| Compound | Symmetry | Case | Theory | Remark | Result |
|---|---|---|---|---|---|
| BaCaMg2Ga2 | P-3m1 | - | r2SCAN | - | plasma frequency 3.14 eV; rms Fermi velocity 4.59 ×10⁵ m/s; resistivity times mean free path 24.0 ×10⁻¹⁶ Ω m²; lowest plasma frequency 2.81 eV; highest plasma frequency 3.30 eV; resistivity times mean free path along best axis 22.2 ×10⁻¹⁶ Ω m² |
| LaBa2O3 | Immm | - | r2SCAN | - | elastic constant (C11) 162 GPa; elastic constant (C12) 53.5 GPa; elastic constant (C13) 61.2 GPa; elastic constant (C22) 151 GPa; elastic constant (C23) 56.7 GPa; elastic constant (C33) 141 GPa |
| calcium dicarbide | I4/mmm | P_C, in the growth that favours it most | r²SCAN with HSE06 band edges | - | formation energy with Fermi level in mid gap 2.69 eV |
| WC-type MoP(10-10) on cubic GaP(110) | - | - | r²SCAN+rVV10 | - | shortest distance across 2.23 Å; interface dipole 0.725 eV |
| AuIrNb2 | P4/mmm | - | r2SCAN | - | interband ε2 (3 eV) 19; interband ε2 (5 eV) 13 |
| NbNi2Pd | Pmmn | - | r2SCAN | - | nearest neighbours (Ni–Pd) 2.58 Å; nearest neighbours (Nb–Ni) 2.60 Å |
| tetragonal ZnF2(100) on orthorhombic In4Te3(010) | - | - | r²SCAN+rVV10 | - | work of separation 0.376 J/m²; shortest distance across 2.31 Å; interface dipole 0.975 eV |
| Mn8Ta3Ti | P3m1 | - | r2SCAN | - | bulk modulus 106 GPa |
| Bi8K2Se13 | C2/m | - | r²SCAN+rVV10 | - | rms displacement along one axis at 298 K (K) 0.155 Å; rms displacement along one axis at 298 K (Bi) 0.120 Å; rms displacement along one axis at 298 K (Se) 0.111 Å |
| NiMgLaN3 | Cm | - | r2SCAN | - | density 5.02 g/cm³; energy above competing phases 235 meV/atom; cohesive energy 4.66 eV/atom; states at Fermi level 0.18 per eV per atom |
| Cu(110)/ML ZrS3 | - | - | r²SCAN+rVV10 | the sheet didn't stay whole | unrelaxed work of separation 2.238 J/m²; spacing 2.227 Å; work function of the contact 4.482 eV; change of vacuum level on adding the sheet 0.694 eV |
| ZnBeTe2 | P-4m2 | - | r2SCAN | - | lattice thermal conductivity along a at 300 K by the Boltzmann equation in r2SCAN 21.24 W/(m K); lattice thermal conductivity along b at 300 K by the Boltzmann equation in r2SCAN 21.24 W/(m K); lattice thermal conductivity along c at 300 K by the Boltzmann equation in r2SCAN 17.65 W/(m K); free path beyond which half of the heat is carried at 300 K by the Boltzmann equation in r2SCAN 109.3 nm; mean lattice thermal conductivity with one isotope of each element at 300 K by the Boltzmann equation in r2SCAN 21.99 W/(m K); share of the heat-carrying phonons' scattering that is by four-phonon collisions at 300 K by the Boltzmann equation in r2SCAN 11.1 % |